Simulation summary

| Compound | Symmetry | Theory | Result |
|---|---|---|---|
| Cd3PSb | Cmme | PET-OMAD-S (machine-learned potential) | unit-cell volume (Z = 4) 514.6 Å³; volume per atom 25.73 Å³ |
| Ta6V4Au5 | No. 136 | DFT-PBE | volume of the unit cell 503.7 Å³; number of formula units Z 2 |
| AlTiTaN4 | Pmma | DFT-r2SCAN | cell volume (Z = 2) 152.2 Å³ |
| Ru3Ge2 | No. 164 | DFT-HSE06 | unit cell volume (5 atoms) 73.94 Å³ |
| WAlS4 | No. 12 | PET-MAD-S 1.6 (machine-learned potential) | volume of the conventional unit cell (Z = 4) 452.7 Å³ |
| Mo3WO8 | No. 221 | SevenNet-l3i5 (machine-learned potential) | conventional cell volume 130.8 Å³; number of formula units Z 1 |
| Hg2Zn3S4Se | I-4m2 | PET-MAD-S 1.6 (machine-learned potential) | conventional cell volume (20 atoms) 453.0 Å³; volume per atom 22.65 Å³ |
| Ni2In3 | P-3m1 | DFT (LDA) | cell volume V (5 atoms) 84.39 Å³ |